Calculated properties

When cubic AlGa<sub>3</sub>N<sub>4</sub> (space group P-43m, no. 215) is calculated with PBEsol, the conventional cell volume (8 atoms) is 89.10 Å³ and the volume per atom is 11.14 Å³. When Zn2HfSiO6 (space group R3) is calculated with MACE-MPA-0 (machine-learned potential), the volume of the unit cell (hexagonal axes) is 317.0 Å³ and the number of atoms in the cell is 30. We ran PBE on hexagonal EuIn<sub>2</sub> (space group P6/mmm, no. 191) and found that its cell volume (3 atoms) is 84.39 Å³. We ran r2SCAN on orthorhombic Hg<sub>2</sub>TeS (space group Fmmm, no. 69) and found that its unit cell volume (32 atoms) is 847.1 Å³. When tetragonal Cs<sub>5</sub>AuCl<sub>4</sub> (space group I4/mmm, no. 139) is calculated with PBEsol, the conventional cell volume is 834.3 Å³, the number of formula units Z is 2 and the volume per atom is 41.72 Å³. We ran r²SCAN+rVV10 on monoclinic NICl (space group P2<sub>1</sub>/c, no. 14) and found that its unit cell volume is 380.5 Å³ and its number of atoms in the cell is 12. When cubic TaCo<sub>2</sub>In (space group Fm-3m, no. 225) is calculated with HSE12s (remark: doubtful), the volume of the conventional unit cell (16 atoms) is 245.6 Å³. When monoclinic TiSn<sub>2</sub>Se<sub>6</sub> (space group C2/m, no. 12) is calculated with PBE+D3(BJ), the unit cell volume (18 atoms) is 430.7 Å³. When CaF2-type CoSi<sub>2</sub> is calculated with PET-MAD-S 1.6 (machine-learned potential), the unit cell volume is 149.7 Å³, the number of formula units Z is 4 and the volume per atom is 12.47 Å³. When hexagonal HfCuSn (space group P6<sub>3</sub>mc, no. 186) is calculated with PBEsol, the unit-cell volume is 107.6 Å³, the number of atoms in the cell is 6 and the volume per atom is 17.94 Å³. We ran r²SCAN+U on tetragonal NaW<sub>2</sub>O<sub>6</sub> (space group P4/mmm, no. 123) and found that its cell volume is 113.1 Å³ and its number of atoms in the cell is 9. We ran SevenNet-0 (machine-learned potential) on orthorhombic RhAgCuIn (space group Pmmm, no. 47) and found that its conventional cell volume (4 atoms) is 64.90 Å³. When trigonal U<sub>2</sub>NpO<sub>6</sub> (space group P-3m1, no. 164) is calculated with r²SCAN+U, the unit cell volume (Z = 1) is 122.2 Å³ and the volume per atom is 13.58 Å³. When rhombohedral HgGaSn<sub>2</sub>O<sub>6</sub> (space group R3, no. 146) is calculated with PBEsol, the unit cell volume (hexagonal axes) is 372.3 Å³, the number of atoms in the cell is 30 and the volume per atom is 12.41 Å³. We ran B3LYP on monoclinic Tl<sub>2</sub>TeI<sub>6</sub> (space group P2<sub>1</sub>/c, no. 14) (remark: it relaxed far from the starting structure) and found that its unit-cell volume is 907.2 Å³ and its number of atoms in the cell is 18. When tetragonal CaAg<sub>2</sub>GeSi (space group I4mm, no. 107) is calculated with r2SCAN, the unit cell volume (10 atoms) is 196.8 Å³ and the volume per atom is 19.68 Å³. We ran HSE06 on monoclinic Ag<sub>2</sub>Au<sub>4</sub>Ga<sub>3</sub>Al<sub>3</sub>O<sub>12</sub> (space group C2/m, no. 12) and found that its volume of the conventional unit cell is 555.4 Å³, its number of atoms in the cell is 48 and its volume per atom is 11.57 Å³. We ran PBEsol on orthorhombic BaCa<sub>2</sub>O<sub>3</sub> (space group Immm, no. 71) and found that its unit-cell volume is 198.0 Å³ and its number of formula units Z is 2. When orthorhombic ZrAs<sub>2</sub> (space group Pnma, no. 62) is calculated with r2SCAN, the unit cell volume is 230.5 Å³, the number of atoms in the cell is 12 and the volume per atom is 19.21 Å³. When orthorhombic Y<sub>3</sub>TiN<sub>4</sub> (space group Cmmm, no. 65) is calculated with PET-OMat-S (machine-learned potential), the cell volume (Z = 2) is 212.1 Å³. When KBiO3 (space group R-3c) is calculated with PBE+D3(BJ), the unit cell volume (hexagonal axes, 30 atoms) is 460.6 Å³ and the volume per atom is 15.35 Å³. We ran PBEsol on trigonal PdPtTe<sub>2</sub> (space group P-3m1, no. 164) and found that its conventional cell volume (Z = 1) is 84.57 Å³. We ran HSEsol on MnPt8 (space group I4/mmm) (remark: doubtful) and found that its unit cell volume (Z = 2) is 265.4 Å³ and its volume per atom is 14.74 Å³. When orthorhombic WAlB (space group Cmcm, no. 63) is calculated with r2SCAN, the volume of the conventional unit cell (Z = 4) is 138.7 Å³ and the volume per atom is 11.56 Å³.